Formula  Symmetry  Functional  Volume [A^3/atom]
CrTiBr6  C2/c  r2SCAN+U+rVV10  27.8
Ga2AlPAs2  I-4m2  PET-OMat-S (machine-learned potential)  22.7